Simulation summary

Mg3PuN4 in P2/c was studied in hybrid DFT (HSE06), where its calculated lowest direct bandgap equals 1.79 eV.
Within hybrid DFT (HSE06), InSb3S6 in Cmc21 is found to have a calculated lowest direct bandgap of 2.03 eV and a calculated band gap with SOC of 1.91 eV.
Within r²SCAN+U+rVV10, monoclinic FeSeF7 in P21, no. 4 is found to have a calculated lowest direct bandgap of 3.80 eV.
Bi2FeHfO6 in P21/c was studied in r²SCAN+U, where its calculated lowest direct bandgap equals 2.59 eV and its calculated band gap with SOC equals 1.95 eV.